Ba2TeSe2S (P1) | MACE-MPA-0 (machine-learned potential) | cell volume 213.9 Å³ | number of atoms in the cell 6
In2Te3 (P-3m1) | rev-vdW-DF2 | unit cell volume 157.6 Å³ | number of formula units Z 1
Ti2RhN (R-3m) | r2SCAN meta-GGA | unit cell volume (hexagonal axes) 147.6 Å³ | number of atoms in the cell 12
Sb2SeTe2 (Pm) | DFT (PBE) | unit-cell volume (10 atoms) 326.3 Å³
Cu2PI (P-6m2) | DFT-LDA | unit-cell volume 253.1 Å³ | number of formula units Z 3 | volume per atom 21.09 Å³
Ag4TiS4 (I-42m) | HSE06 hybrid DFT | cell volume V 404.8 Å³ | number of formula units Z 2 | volume per atom 22.49 Å³
Ca2PtCu3 (R-3m) | DFT (PBEsol) | conventional cell volume (hexagonal axes, Z = 3) 302.5 Å³
Cs3Y2US6 (C2/m) | r2SCAN+rVV10 | unit-cell volume (24 atoms) 703.2 Å³
Ti2TaN3 (P-3m1) | r2SCAN meta-GGA | cell volume V (Z = 1) 59.28 Å³
wurtzite AlN (P63mc) | AM05 | volume of the unit cell 42.01 Å³ | number of atoms in the cell 4
NaPS2 (C2/c) | r2SCAN meta-GGA | volume of the unit cell 768.0 Å³ | number of atoms in the cell 32
TiGe2O6 (C222) | rigid-ion Morse (force field) | unit cell volume 319.9 Å³ | number of formula units Z 2 | volume per atom 17.77 Å³
TaRhNiZn (I-4m2) | r2SCAN+rVV10 | volume of the unit cell 108.3 Å³ | number of atoms in the cell 8
Ta2RhRu (P4/mmm) | r2SCAN meta-GGA | conventional cell volume 63.05 Å³ | number of atoms in the cell 4
Ag2SiAs2 (I-42d) | HSE06 hybrid DFT | unit cell volume 414.0 Å³ | number of formula units Z 4 | volume per atom 20.70 Å³
Ra4Nb6O13 (I4/mmm) | r2SCAN meta-GGA | unit cell volume 679.0 Å³ | number of atoms in the cell 46
PrNiSi (I41md) | SevenNet-0 (machine-learned potential) | unit cell volume (12 atoms) 238.1 Å³
In4PNSb2 (Amm2) | PET-OMat-S (machine-learned potential) | volume of the unit cell (16 atoms) 448.0 Å³
SnSi5C6 (P1) | PET-OMat-S (machine-learned potential) | unit cell volume (Z = 1) 141.6 Å³
Co2PtNi (P4/mmm) | RPBE | conventional cell volume 50.13 Å³ | number of atoms in the cell 4
Ba2HfO4 (I4/mmm) | PET-OMat-S (machine-learned potential) | unit-cell volume (Z = 2) 239.4 Å³
Al6PAs5 (P3m1) | DFT-LDA | unit-cell volume (Z = 1) 263.7 Å³
Sr2NiTeO6 (P-1) | r2SCAN meta-GGA | unit cell volume (Z = 1) 123.6 Å³
LaAlTa2O8 (P2/m) | PET-OMAD-S (machine-learned potential) | conventional cell volume (Z = 1) 147.9 Å³